Ca6IrPt2 (P-62m, #189) by r2SCAN -> total spin moment 0.00 μB per formula unit